WC run on orthorhombic AuAgRuV in No. 47 (remark: doubtful) finished: density of states within about 0.2 eV of the Fermi level = 0.637 states/eV per atom, mean Fermi velocity = 2.710 10⁵ m/s, spin polarisation near the Fermi level = 79.47 %, largest spin moment on one atom = 1.547 μB
DFT-LDA run on hexagonal CuAgLa2Si2 in No. 187 finished: density of states within about 0.2 eV of the Fermi level = 0.540 states/eV per atom